## scandium phosphate (ScPO₄) [P6₃mc]
r2SCAN meta-GGA results
E above hull: 153 meV/atom
E_coh per atom: 6.14 eV/atom
ρ_calc: 1.79 g/cm^3
measured: ScPO4 (tetragonal, I41/amd): density 3.7 g/cm³

## CaYCuTe3 [P21/m]
r²SCAN+rVV10 results
bulk modulus B_0: 42 GPa

## Pm3̄m cesium bromide (110) on top of P4/nmm thorium oxytelluride (001)
r²SCAN+rVV10 with HSE06 band edges results
valence-band offset (CsBr minus ThOTe): -1.05 eV
conduction-band offset (CsBr minus ThOTe): 3.97 eV

## Ba₃La₂Cr₂Ti₃O₁₅ [Cmmm]
r²SCAN+U results
E above hull: 13 meV/atom
ρ_calc: 6.34 g/cm^3

## CaHgUBr₆ [P3̄1c]
r²SCAN+rVV10 results
conduction-band density-of-states effective mass: 9.3 m0
N_C (300 K): 7.2e+20 cm⁻³
energy of the next same-spin conduction band above the lowest conduction band: 0.00 eV
energy of the opposite-spin conduction band minimum above the CBM: 0.90 eV
effective mass (holes): 1.2 m0
hole density-of-states effective mass: 0.70 m0

## LaZn₃In [Cmme]
r2SCAN meta-GGA results
5s orbital population per In atom (occupied states): 1.3
occupied In 5s band centre relative to E_F: -5.64 eV
5p orbital population per In atom (occupied states): 2.8
occupied In 5p band centre relative to E_F: -2.59 eV

## KCN₅O₃ [P2/c]
r2SCAN meta-GGA results
average K Bader charge: 0.90 e
average C Bader charge: 1.48 e
average N Bader charge: -0.16 e
average O Bader charge: -0.53 e

## sodium dineptunate (Na₂Np₂O₇) [P2₁/c]
r²SCAN+U results
EFG V_zz (Na): 0.70 ×10²¹ V/m²
asymmetry parameter η of the Na EFG tensor: 0.38
absolute value of the nuclear quadrupole coupling constant of sodium: 1.75 MHz
highest ν_NQR(Na): 0.897 MHz

## Sr₅Ag₂O₈ [I4/mmm]
r2SCAN meta-GGA results
hole effective mass in the ab plane: 4.0 m0
hole effective mass along c: 2.9 m0

## Hf₂CrIn [P4/mmm], uniaxial [100] strain of +0.8%
PET-OMat-S (machine-learned potential) results
minimum optical phonon frequency ω_min at the Γ point (imaginary modes negative): 76.36 cm^-1

## ZrSn₂O₆ [P3̄1m], with the lattice vectors of ZrGe₂O₆
rigid-ion Morse (force field) results
minimum optical phonon frequency ω_min at the Γ point (imaginary modes negative): 127.2 cm^-1

## LiHg₂BSe₄ [I4̄], +1.5% biaxial strain parallel to (001)
HSE06 hybrid DFT results
calculated electronic band gap: 1.5 eV

## Fm-3m ScSe(100) on P4/nmm WO3(001)
r²SCAN+rVV10 results
remark: this method failed a lab check: work of separation
work of separation: 1.61 J/m²

## Ag5(AsO4)Se [P4/nmm]
r2SCAN meta-GGA results
2p orbital population per O atom (occupied states): 5.0
normalized first moment of the occupied O 2p projected density of states about the VBM: -3.95 eV
4p orbital population per Se atom (occupied states): 4.7
normalized first moment of the occupied Se 4p projected density of states about the VBM: -3.14 eV

## BaRhPb [Pnma]
r²SCAN+rVV10 results
ρ_calc: 9.45 g/cm^3
energy above the lowest-energy combination of other phases: 88 meV/atom
E_coh per atom: 4.16 eV/atom
N(E_F): 0.79 per eV per atom

## Pt₃Au₂ [P3̄m1]
PET-OMAD-S (machine-learned potential) results
VRH shear modulus G: 41.51 GPa
VRH Young's modulus: 117.4 GPa
second-order elastic constant C11: 344.1 GPa
second-order elastic constant C12: 199.1 GPa
second-order elastic constant C13: 171.7 GPa
second-order elastic constant C33: 283.1 GPa